Simulation summary

DFT (PBEsol) gives intermetallic Mn<sub>3</sub>Pt<sub>5</sub> [P2/m, #10] an E<sub>f</sub> of -0.36 eV atom⁻¹.
DFT (r2SCAN) predicts that intermetallic ScTi<sub>2</sub>Ir<sub>9</sub> [P4/mmm, #123] has a compression modulus of 298 GPa.